DFT results

formula, symmetry, system, theory, remark, result
Be2OTe, "P-4m2, no. 115", -, r²SCAN+D3(BJ), doubtful: it includes the strain energy of another functional's geometry, alloy formation enthalpy from the F-43m parent compounds BeTe and BeO 733.6 meV atom⁻¹
LaMgCo2Ge2, P4mm, -, r²SCAN, -, R at λ = 450 nm 42 %; R at λ = 550 nm 44 %; R at λ = 633 nm 47 %; R at λ = 650 nm 47 %
o-HfO2, "Pca21, no. 29", fluorine-for-oxygen substitution complexed with an yttrium-for-hafnium substitution, HSE, shallow levels aren't counted, maximum stable charge 1 e; minimum stable charge -2 e
amorphous Sb55Ge10Te26Se9, -, -, r²SCAN+rVV10, a learned potential made the glass, isochoric specific heat capacity from harmonic phonons at 100 K 0.177 kJ/(kg K); isochoric specific heat capacity from harmonic phonons at 150 K 0.197 kJ/(kg K); isochoric specific heat capacity from harmonic phonons at 200 K 0.206 kJ/(kg K); isochoric specific heat capacity from harmonic phonons at 250 K 0.210 kJ/(kg K); isochoric specific heat capacity from harmonic phonons at 300 K 0.212 kJ/(kg K); isochoric specific heat capacity from harmonic phonons at 400 K 0.215 kJ/(kg K)
BaCdO12P4, "P21/c, no. 14", -, r²SCAN, -, hole mass 3° off the c-axis 48 m₀
B2CeClO4, "P-1, no. 2", -, r²SCAN+U, -, energy above the hull (EAH) 0.0 meV atom⁻¹; density 4.06 g/cm³
S2Te5Y5, "C2/m, no. 12", -, r²SCAN+rVV10, -, N_4d(E_F) of Y in states/(eV·Y atom) 0.32; N_5s(E_F) of Te in states/(eV·Te atom) 0.002; N_5p(E_F) of Te in states/(eV·Te atom) 0.033; N_3p(E_F) of S in states/(eV·S atom) 0.017
Cd2Pb2SSe3, "Cm, no. 8", -, GGA-PBEsol, doubtful, electron effective mass m* 0.20 m₀